F5 Fe2 Li1 O1 (space group Pc)
functional: r2SCAN+U shifted to the HSE06 gap
photon energy at which the direct absorption coefficient reaches 1 μm⁻¹: 4.44 eV
calculated E_onset − Eg: 0.17 eV
photon energy at which the direct absorption coefficient reaches 10 μm⁻¹: 4.60 eV
direct optical absorption coefficient α at λ = 589 nm: 0.00 per μm
photovoltaic efficiency limit of a 0.5 μm film from direct optical transitions: 0.0 %

CoRhPd2As2 (space group P-4m2)
functional: DFT (r2SCAN)
lightness (L*): 77
CIE a*: 1
CIE 1976 b* coordinate: 6
CIELAB chroma C*: 6